First-principles data

YRh3Si2 (yttrium rhodium silicide) (Imma) was studied in r²SCAN, where its magnetic moment equals 0.00 μ_B/atom.
Within r²SCAN, La3CoGe (lanthanum cobalt germanide) (P21/m) is found to have an interband imaginary permittivity ε″ at 0.5 eV of 48, an interband imaginary permittivity ε″ at 0.75 eV of 28, an interband imaginary permittivity ε″ at 1 eV of 30, an interband imaginary permittivity ε″ at 1.25 eV of 26, an interband imaginary permittivity ε″ at 1.5 eV of 22 and an interband imaginary permittivity ε″ at 2 eV of 21.
Within r²SCAN, VW2Mo2 (C2/m) is found to have a C46 of -27.1 GPa.
CuMgMn3O8 (copper magnesium manganese oxide) (C2/m) was studied in r2SCAN+U, where its energy above hull (E_hull) equals 64 meV/atom and its density ρ equals 4.43 g/cm³.
C10H6O4 (P21/c) was studied in r2SCAN+rVV10, where its electron DOS mass m_de equals 6.9 m_e, its CB effective density of states at 300 K equals 4.5e+20 per cm³, its spacing of the two lowest CBs equals 0.00 eV, its effective mass of a hole (m*_h) equals 2.4 m_e, its m_dh* equals 8.6 m_e and its VB effective density of states at 300 K equals 6.3e+20 per cm³.
YMoB4 (yttrium molybdenum boride) (Pbam) (at 600 kelvin) was studied in r²SCAN, where its frequency ω at which the normalized cumulative κ_L of 100 nm grains reaches 50% equals 130 cm-1 and its frequency ω at which the normalized cumulative κ_L of 100 nm grains reaches 90% equals 378 cm-1.
Within r²SCAN, SrYRh6B4 (strontium yttrium rhodium boride) (Pmmm) is found to have a modulus of rigidity (G) of 103 GPa, an E-modulus of 265 GPa, a Poisson ratio of 0.29, a density ρ of 8.73 g/cm³ and a bulk modulus of 207 GPa.
ZrNi2Ga5 intermetallic (I4/mmm) was studied in r²SCAN, where its interband imaginary permittivity ε″ at 3 eV equals 17 and its interband imaginary permittivity ε″ at 5 eV equals 11.